DFT results

r²SCAN gives SrMg2Ga2N4 [Cm] a conduction-band density-of-states effective mass of 0.23 m₀, a conduction-band effective DOS at room temperature of 2.7e+18 per cm³, a spacing of the two lowest CBs of 1.82 eV, an effective mass of holes of 2.4 m₀, an effective hole mass for density of states calculations of 4.0 m₀ and an effective density of states for holes at room temperature of 2e+20 per cm³. r²SCAN gives orthorhombic Cs1 Na2 Np1 O5 [Immm, No. 71] a conduction-band density-of-states effective mass of 36 m₀, a conduction-band effective DOS at room temperature of 5.4e+21 per cm³, a spacing of the two lowest CBs of 0.67 eV, an effective mass of holes of 2.0 m₀, an effective hole mass for density of states calculations of 2.0 m₀ and an effective density of states for holes at room temperature of 6.9e+19 per cm³.